Calculated properties

Crystal; Symmetry; Method; Energy above hull [meV/atom]; Cohesive energy [eV/atom]; Density [g/cm³]
BaRuCl6; C2/c; r2SCAN+rVV10; 0.0; 3.75; 3.53